ordered MgTe₀.₈Se₀.₂ [#156] | r²SCAN+rVV10 and r²SCAN | mean LO phonon frequency ωLO: 36 meV
intermetallic Mg₂TaPd₈ [#12] | r2SCAN | λ at the reflectance dip: 690 nm | reflectivity at the dip: 58 %
platinum tin oxide (Pt₂SnO₆) [#12], at 300 K | r²SCAN+rVV10 | median mean free path Λ of thermal energy carriers: 95 nm | median vg of heat-carrying phonons: 3.8 km s⁻¹ | median lifetime of heat-carrying phonons: 24 ps
ZrMn2Ni9 [P4/mmm] | r²SCAN with spin–orbit coupling | spin-only saturation magnetization μ₀M_s: 0.93 T
thallium cerium neptunium selenide (Tl₂CeNp₂Se₆) [#12] | r²SCAN+rVV10 | energy separation between the spin-up and spin-down valence band maxima: 0.64 eV | onset of opposite-spin states above the bottom of the conduction band: 0.95 eV
bismuth manganese gallium oxide (Bi₂MnGaO₆) [#1] | r²SCAN+U | distance between the nearest gallium and oxygen atoms: 1.90 Å | distance between the nearest manganese and oxygen atoms: 1.91 Å | distance between the nearest bismuth and oxygen atoms: 2.22 Å
lithium lead manganese bromide (Li₂PbMnBr₆) [#146] | HSE06 | largest sphere-integrated Mn moment magnitude: 4.56 μ_B
silver mercury tin telluride (Ag₂HgSnTe₄) [#121] | r²SCAN+rVV10 | stiffness coefficient c11: 53.9 GPa | stiffness coefficient c12: 39.1 GPa | stiffness coefficient c13: 39.5 GPa | stiffness coefficient c33: 54.0 GPa | stiffness coefficient c44: 18.2 GPa | stiffness coefficient c66: 18.2 GPa
Cu₂InTeS₂ [#9] | r2SCAN (remark: metallic, and in good metals electrons carry most of the heat) | K/G: 3.25 | vl: 4.23 km s⁻¹ | transverse wave speed cT: 1.98 km s⁻¹ | mean sound speed: 2.22 km s⁻¹ | θ_Debye: 235 K | minimum lattice thermal conductivity: 0.57 W m⁻¹ K⁻¹
cesium gadolinium zinc selenide (CsGdZnSe₃) [#63] | r²SCAN+rVV10 shifted to the HSE06 gap | photon energy at which the direct absorption coefficient reaches 1 μm⁻¹: 3.21 eV | calculated absorption onset energy minus bandgap: 0.17 eV | photon energy at which the direct absorption coefficient reaches 10 μm⁻¹: 3.49 eV | absorption coefficient at 589 nm from direct transitions: 0.00 per μm | ideal solar cell efficiency for a 0.5 μm thick absorber with direct absorption only: 2.7 %
Pm3̄n V₃Sn (110)/Pm3̄m BaZrO₃ (110) | r²SCAN+rVV10 | shortest interfacial contact distance: 1.85 Å | interface dipole: 1.11 eV
Ti4SbAsN2 [P-6m2] | r2SCAN | Ti 3d projected DOS at the Fermi level (states/eV per Ti atom): 0.80 | Sb 5s projected DOS at the Fermi level (states/eV per Sb atom): 0.015 | Sb 5p projected DOS at the Fermi level (states/eV per Sb atom): 0.52 | As 4s projected DOS at the Fermi level (states/eV per As atom): 0.011 | As 4p projected DOS at the Fermi level (states/eV per As atom): 0.12 | N 2p projected DOS at the Fermi level (states/eV per N atom): 0.069
calcium yttrium silver selenide (Ca₂YAgSe₄) [#10] | SevenNet-l3i5 (machine-learned potential) | G_Hill: 23.03 GPa | VRH Young's modulus: 60.40 GPa | Poisson's ratio (Voigt–Reuss–Hill average): 0.311 | vL (polycrystal): 4.171 km s⁻¹ | isotropic aggregate VS: 2.183 km s⁻¹ | θD from the mean sound velocity: 247.1 K
Sr2Ni6Sn [C2/m], +0.5% uniaxial strain along [100] | HSE06 | calculated Eg: 0.00 eV
SrIrZnGa2 [P4/mmm] | r2SCAN | absorption cross section per unit volume of a small sphere in water from 400 to 700 nm: 9.1 μm²/μm³ | absorption cross section per unit volume of a small sphere in water from 700 to 1350 nm: 4.5 μm²/μm³
CaLaSi [Pnma] | r2SCAN | stiffness coefficient c11: 84.6 GPa | stiffness coefficient c12: 32.7 GPa | stiffness coefficient c13: 31.5 GPa | stiffness coefficient c22: 81.8 GPa | stiffness coefficient c23: 35.1 GPa | stiffness coefficient c33: 73.2 GPa
La2Cu3Au [Fmmm] | r2SCAN | G: 18.2 GPa | tensile modulus: 50.7 GPa | Poisson's ratio (μ): 0.39 | crystal density: 8.50 g/cc | bulk modulus under hydrostatic loading: 73.9 GPa | universal anisotropy: 0.36
BiRhF6 [R-3] | r2SCAN | static relative permittivity: 9.5
potassium lanthanum zirconium oxide (K₃La₃ZrO₈) [#166] | r2SCAN | E_above_hull: 43 meV atom⁻¹ | cohesive energy per atom: 5.89 eV atom⁻¹ | crystal density: 4.46 g/cc
cubic BAs, p-type transport | r²SCAN with spin–orbit coupling | S (600 K, doping 1e+18 cm⁻³): 541 μV K⁻¹ | S (600 K, doping 1e+19 cm⁻³): 346 μV K⁻¹ | S (600 K, doping 1e+20 cm⁻³): 174 μV K⁻¹ | S (600 K, doping 1e+21 cm⁻³): 61 μV K⁻¹
C₁₀H₁₆BrN₃ [#9] | r²SCAN+rVV10 | conduction-band density-of-states effective mass: 9.6 m0 | NC (300 K): 7.4e+20 cm⁻³ | CB1–CB2 separation: 0.03 eV | mh: 12 m0 | hole density-of-states effective mass: 7.1 m0 | effective density of states in the valence band at 300 K: 4.7e+20 cm⁻³
ZnInGaSeS₃ [#1] | r2SCAN (remark: signs depend on the cell's orientation) | electrooptic constant r13: -0.39 pm/V | electrooptic constant r32: 0.28 pm/V | electrooptic constant r23: 0.26 pm/V | electrooptic constant r42: 0.25 pm/V | electrooptic constant r11: 0.24 pm/V | electrooptic constant r12: -0.20 pm/V
zirconium iron silicide (ZrFe₄Si₂) [#58] | r2SCAN | stiffness coefficient c44: 68.5 GPa | stiffness coefficient c55: 124 GPa | stiffness coefficient c66: 82.1 GPa
MgNiGe₂O₆ [#15] | r²SCAN+U | formation energy per atom: -2.05 eV atom⁻¹